- RhAu2Hg2Cd3 [C2/m, #12]: PBEsol cell volume 636.8 Å³, number of atoms in the cell 32
- MgV2Te4 [C2/m, #12]: HSE12 cell volume (14 atoms) 360.4 Å³
- Gd2ZrO5 [Cmcm, #63]: PBEsol cell volume (32 atoms) 507.9 Å³
- Cs6Au3HBr2 [C2/m, #12]: r²SCAN+rVV10 cell volume (24 atoms) 1052 Å³
- TeO2 [C2]: SevenNet-0 (machine-learned potential) cell volume (Z = 4) 194.5 Å³, volume per atom 16.21 Å³
- KIBr2 [P63/mmc]: LDA cell volume 349.2 Å³, number of atoms in the cell 8
- chalcopyrite AgGaSe2: r2SCAN cell volume (16 atoms) 397.7 Å³
- CrZr27Te26 [Amm2]: r2SCAN cell volume (108 atoms) 2615 Å³, volume per atom 24.21 Å³
- SiGe9 [Cm, #8]: HSE06 cell volume (20 atoms) 452.8 Å³, volume per atom 22.64 Å³
- Rb2HgGeTe4 [I-42m, #121]: r²SCAN+rVV10 cell volume 557.0 Å³, number of formula units Z 2
- Ti2WB6 [R-3m, #166]: HSE06 cell volume (hexagonal axes, Z = 3) 227.3 Å³
- PtLiAgH2 [C2/c, #15]: LDA cell volume 204.3 Å³, number of formula units Z 4
- MnRhPt14 [Amm2, #38]: r2SCAN cell volume 485.8 Å³, number of atoms in the cell 32
- Li2Ge2O5 [Pmn2_1, #31]: r2SCAN cell volume 186.5 Å³, number of formula units Z 2, volume per atom 10.36 Å³
- Cu5CdSn2Te4Se4 [P-42m, #111]: r2SCAN cell volume 417.4 Å³, number of atoms in the cell 16
- zinc-blende SiC: revPBE cell volume 84.23 Å³, number of atoms in the cell 8
- V2GeO6 [C2/m, #12]: PBEsol cell volume (Z = 2) 181.9 Å³
- KAlSeS [P1]: PET-OMAD-S (machine-learned potential) cell volume (16 atoms) 442.3 Å³
- KMg3SbTe2 [P6_3/mmc, #194]: r2SCAN cell volume (14 atoms) 465.2 Å³
- Sr2MgS2I2 [I4/mmm, #139]: N12 cell volume (14 atoms) 401.3 Å³
- Sn2Zn3Se2Te3 [Imm2]: r2SCAN cell volume (Z = 2) 498.7 Å³, volume per atom 24.93 Å³
- Ag3Bi2Te3I3 [P31m]: r²SCAN+D4 cell volume (Z = 1) 387.9 Å³
- ScCuPb [P6_3mc, #186]: HSE06 cell volume 120.8 Å³, number of formula units Z 2
- Zr6CoRh5 [Immm, #71]: r2SCAN cell volume 421.2 Å³, number of formula units Z 2
- VW [Pm-3m, #221]: PET-OMat-S (machine-learned potential) cell volume 29.32 Å³, number of atoms in the cell 2, volume per atom 14.66 Å³
- Nb5Mo [P4/mmm]: OFR2 cell volume 103.3 Å³, number of formula units Z 1
- MnF3 [C2/c, #15]: r²SCAN+rVV10 cell volume (Z = 4) 197.4 Å³, volume per atom 12.34 Å³
- Sb2Te3 [Pnma, #62]: r²SCAN+rVV10 cell volume (20 atoms) 673.6 Å³, volume per atom 33.68 Å³
- Ga4P [P-43m, #215]: LDA cell volume 96.46 Å³, number of formula units Z 1
- Ni [Fm-3m]: revPBE cell volume 44.45 Å³, number of atoms in the cell 4, volume per atom 11.11 Å³
- Li3Ba3Zn2P2 [R3m]: r2SCAN cell volume (hexagonal axes, 30 atoms) 782.7 Å³, volume per atom 26.09 Å³
- Mg2NiF6 [P4_2/mnm, #136]: r2SCAN cell volume 196.6 Å³, number of formula units Z 2